formula & space group & case & functional & remark & surface energy [J/m²] \\
\hline
Ba3BiRuIrO9 & Cc & (010) surface, ending in half a plane of Ba2Bi2O2 over 4 O & r²SCAN & - & 0.66 \\
Ti-Nb-Mo compound Ti3Nb2Mo & P21/m, No. 11 & (102) facet & r²SCAN & - & 2.25 \\
MgHfO3 & R3c & (01-12) surface & r²SCAN & may be polar & 1.95 \\
silver pyrotungstate & P-1, No. 2 & (011) facet & r²SCAN & - & 0.46 \\
ErB2C2 & P4/mbm, No. 127 & (001) facet, top layer half a plane of Er, then B2C2 & r²SCAN & - & 1.81 \\
Mg-Ga compound Mg2Ga & P-62m, No. 189 & (10-10) facet, 6.7 Å thin film & r²SCAN & - & 0.81 \\
C49 zirconium disilicide & - & (130) facet & r²SCAN & - & 1.55 \\
C6H8Cl2O4Pb2 & P21/c & (011) surface, ending in Cl over Cl, half a plane of Pb, H, HO, H5O, C, PbH, C3O, C, CO and Cl & r2SCAN+rVV10 & - & 0.36 \\